{"compound": "TbPt2Si", "space_group": "Pnma", "system": "(010) surface, ending in TbSi over Pt and, on the other side, ending in Pt over Pt", "method": "DFT (r2SCAN)", "mean E_surf [J m⁻²]": 1.84, "mean tensile surface stress τ (in-plane average) [N/m]": 0.2}